First-principles data

Pb$_{2}$CdSSe$_{2}$ (Imm2) by DFT-LDA => wavenumber of the lowest-lying optical phonon at the Brillouin zone centre (negative if imaginary) 17.93 1/cm
TiAl$_{2}$ (Cmmm), +2.25% [100]/[001] shear strain by MACE-MPA-0 (machine-learned potential) => wavenumber of the lowest-lying optical phonon at the Brillouin zone centre (negative if imaginary) 197.0 1/cm
IrPd3Al4 (P4/mmm) by GGA-PBEsol => wavenumber of the lowest-lying optical phonon at the Brillouin zone centre (negative if imaginary) 70.28 1/cm, basal-plane resistivity due to electron-phonon scattering at room temperature 11.82 micro-ohm cm, phonon-induced electrical resistivity in the c direction at room temperature 12.24 micro-ohm cm, electron-phonon interaction constant lambda 0.438, mean free path l$_{e}$ of conduction electrons at room temperature 13.22 nm
Zr$_{2}$SnAsTe$_{2}$ (P$\bar{4}$m2) by HSE06+D3(BJ) => wavenumber of the lowest-lying optical phonon at the Brillouin zone centre (negative if imaginary) 86.52 1/cm
CeFe2Al3 (P6/mmm) by SevenNet-0 (machine-learned potential) (remark: not the ground state) => wavenumber of the lowest-lying optical phonon at the Brillouin zone centre (negative if imaginary) 39.16 1/cm
Li$_{2}$PbBr$_{4}$ (C2/m) by r²SCAN => wavenumber of the lowest-lying optical phonon at the Brillouin zone centre (negative if imaginary) 29.77 1/cm, ε$_{∞}$ (isotropic average) 3.466, isotropically averaged refractive index n(λ → ∞) 1.862
Cd5SSe3Te (R3m), +2.4% uniaxial strain along [11-20] by r²SCAN => wavenumber of the lowest-lying optical phonon at the Brillouin zone centre (negative if imaginary) 21.58 1/cm
Pt$_{6}$CuSb (Fm$\bar{3}$m) by GGA-PBEsol => wavenumber of the lowest-lying optical phonon at the Brillouin zone centre (negative if imaginary) 27.83 1/cm, electron-phonon interaction constant lambda 0.344, mean free path l$_{e}$ of conduction electrons at room temperature 6.659 nm